Q: What does MVS give for selenium-site chlorine (site 2 of 2) in In₅Se₆ in C2/m (dopant: Cl, 5.56%)?
A: The density of states within about 0.4 eV of the Fermi level is 0.192 states/eV per atom.

Task: estimate the r2SCAN+SOC result for a neutral calcium-site vacancy in CaPt₃P in Pm (30-atom simulation cell).
Answer: density of states within about 0.4 eV of the Fermi level 0.398 states/eV per atom

Q: What does HSE give for Nb₈Ni₃Ru in C2/m ((001) in-plane biaxial strain of -2%)?
A: The density of states within about 0.4 eV of the Fermi level is 0.739 states/eV per atom, the energy relative to the unstrained cell is 11.17 meV/atom and the mean in-plane stress, positive in tension is -5.653 GPa.

Task: estimate the r²SCAN result for Y₂HfP₃ in I4/mmm.
Answer: density of states within about 0.4 eV of the Fermi level 0.245 states/eV per atom and highest zone-centre vibration of the computed cell 339.1 cm⁻¹

Q: What does GGA-PBEsol give for Fe₆Co₅Pt in P-3m1?
A: The density of states within about 0.4 eV of the Fermi level is 0.942 states/eV per atom, the spin polarisation near the Fermi level is -67.67 % and the largest spin moment on one atom is 2.794 μB.

Q: What does DFT-LDA give for Nb₂Pt₃S₈Se₂ in P-3m1?
A: The density of states within about 0.4 eV of the Fermi level is 0.339 states/eV per atom.

Q: What does HSE give for Ga substituting for Ge in Ti5Ge3 in P-31m (1 in 18)?
A: The density of states within about 0.4 eV of the Fermi level is 0.428 states/eV per atom.

Task: estimate the r²SCAN result for HfMnAu₄ in P4/mmm.
Answer: density of states within about 0.4 eV of the Fermi level 0.357 states/eV per atom, spin polarisation near the Fermi level 15.46 % and largest spin moment on one atom 4.334 μB

Task: estimate the HSE result for ScAgZn₂ in F-43m.
Answer: density of states within about 0.4 eV of the Fermi level 0.350 states/eV per atom

Q: What does r²SCAN give for antiperovskite La₃AlC?
A: The density of states within about 0.4 eV of the Fermi level is 0.690 states/eV per atom and the highest zone-centre vibration of the computed cell is 393.9 cm⁻¹.

Task: estimate the vdW-DF2 result for PuRu₂ in Fd-3m (remark: doubtful).
Answer: density of states within about 0.4 eV of the Fermi level 2.177 states/eV per atom, spin polarisation near the Fermi level 60.53 % and largest spin moment on one atom 4.836 μB

Q: What does vdW-DF2 give for a neutral arsenic-site vacancy (site 3 of 4) in Te₃As₄ in C2/m (42-atom simulation cell)?
A: The density of states within about 0.4 eV of the Fermi level is 0.288 states/eV per atom.

Q: What does r2SCAN+rVV10 give for TaNb4N5 in Cm (remark: doubtful: the average over energy may be far from the value at the Fermi level itself, and can even change the other way)?
A: The density of states within about 0.4 eV of the Fermi level is 0.109 states/eV per atom.

Q: What does optPBE-vdW give for Ni₂PtAgCu₄ in Pmm2?
A: The density of states within about 0.4 eV of the Fermi level is 0.883 states/eV per atom and the energy of mixing from Ni3AgCu4 and Pt3AgCu4 in the Pmm2 structure is -17.95 meV/atom.

Task: estimate the GGA-PBEsol result for Lu3ScB8 in P6/mmm (+2% biaxial strain in the (11-20) plane).
Answer: density of states within about 0.4 eV of the Fermi level 0.298 states/eV per atom, energy relative to the unstrained cell 12.26 meV/atom and mean in-plane stress, positive in tension 8.865 GPa

Task: estimate the r²SCAN result for a neutral C vacancy in Ti4CrCN4 in R-3m (40-atom cell).
Answer: density of states within about 0.4 eV of the Fermi level 0.346 states/eV per atom, spin polarisation near the Fermi level -12.70 %, net spin moment of the cell 9.463 μB and largest spin moment on one atom 2.419 μB